1L-Mo$_x$W$_{1-x}$Te$_2$ (x = 0.75)/1L-MoS$_2$ was studied in r2SCAN+rVV10, where its binding energy per unit area equals 17.56 meV/Å², its interlayer distance equals 3.636 Å and its interfacial dipole step ΔV equals -0.101 eV.

Within r2SCAN+rVV10, 1L-InSe/1L-PtSe$_2$ is found to have a binding energy per unit area of 12.9 meV/Å², an interlayer distance of 3.47 Å and an interfacial dipole step ΔV of -0.0111 eV.